Compound & Space group & Functional & Proportion of states on the magnetic ions at the poorer edge of the DMFT band gap, defined as 0 if the gap is absent or set by a broad band [%] \\
\hline
CoZn & R$\bar{3}$m, rhombohedral & r²SCAN+DMFT at 600 K with a fixed double counting & 0.00 \\